Calculated properties

DFT (r2SCAN) gives the Ag1 Bi1 Nb6(001) surface (P4/nmm, no. 129) a r2SCAN-calculated energy of nondissociative adsorption of H2O of -0.11 eV. DFT (r2SCAN) gives the B4 C8 Mo3 Nb4 Ta5(001) surface (Amm2, no. 38) a r2SCAN-calculated energy of nondissociative adsorption of H2O of -0.61 eV. DFT (r2SCAN) gives the C15 HfW2(311) surface (Fd-3m, no. 227) a r2SCAN-calculated energy of nondissociative adsorption of H2O of -1.12 eV.